{"compound": "Ra3Mo2O9", "space_group": "R-3m", "method": "r²SCAN+U", "volume of the unit cell (hexagonal axes, Z = 3) [Å³]": 630.0}
{"compound": "triclinic KIrH2Cl8", "space_group": "P-1", "method": "r²SCAN+rVV10", "cell volume V (12 atoms) [Å³]": 265.7, "volume per atom [Å³]": 22.14}
{"compound": "Sr3Rh", "space_group": "C2/m", "method": "r²SCAN+rVV10", "unit cell volume [Å³]": 664.0, "number of formula units Z": 4, "volume per atom [Å³]": 41.50}
{"compound": "triclinic TaW2MoS8", "space_group": "P1", "method": "GFN1-xTB (tight binding)", "volume of the unit cell [Å³]": 200.7, "number of atoms in the cell": 12}
{"compound": "hexagonal PCl3", "space_group": "P63", "method": "SevenNet-l3i5+D3(BJ) (machine-learned potential)", "conventional cell volume [Å³]": 241.0, "number of formula units Z": 2}
{"compound": "AgSeO3", "space_group": "P21/m", "method": "r2SCAN", "cell volume V [Å³]": 248.1, "number of atoms in the cell": 20}
{"compound": "Y2TaNbSi2", "space_group": "P-4m2", "method": "r²SCAN+D3(BJ)-ATM", "cell volume V [Å³]": 123.1, "number of formula units Z": 1}
{"compound": "Ca2InGaN2", "space_group": "P4mm", "method": "PBEsol", "unit cell volume (6 atoms) [Å³]": 99.97}
{"compound": "low quartz (SiO2)", "method": "LDA", "unit cell volume [Å³]": 110.6, "number of atoms in the cell": 9}
{"compound": "rhombohedral Ti3Ni4", "space_group": "R-3", "method": "PBEsol", "unit cell volume (hexagonal axes) [Å³]": 530.7, "number of atoms in the cell": 42, "volume per atom [Å³]": 12.64}
{"compound": "tetragonal SmBiTe", "space_group": "P4/nmm", "method": "r2SCAN", "cell volume [Å³]": 185.6, "number of formula units Z": 2}
{"compound": "orthorhombic Cs6Cu3FeTa2Se4S8", "space_group": "Fddd", "method": "r2SCAN", "cell volume (Z = 8) [Å³]": 6060, "volume per atom [Å³]": 31.56}
{"compound": "tetragonal HfFeCoNi", "space_group": "P4mm", "method": "MACE-MPA-0 (machine-learned potential)", "cell volume V (4 atoms) [Å³]": 55.38}
{"compound": "β-quartz GeO2", "space_group": "P6222", "method": "rigid-ion Morse (force field)", "cell volume V (9 atoms) [Å³]": 153.8, "volume per atom [Å³]": 17.09}
{"compound": "AuGaSeTe", "space_group": "P-6m2", "method": "optB88-vdW", "unit cell volume [Å³]": 230.2, "number of formula units Z": 2}
{"compound": "trigonal InGa5N3As3", "space_group": "P3m1", "method": "r2SCAN", "unit cell volume [Å³]": 209.0, "number of atoms in the cell": 12, "volume per atom [Å³]": 17.42}